Calculated properties

r2SCAN gives I2 Li5 N1 (Immm, No. 71) a computed logarithmic volume derivative of the minimum direct bandgap of 1.61 eV and a bulk modulus of 24.0 GPa.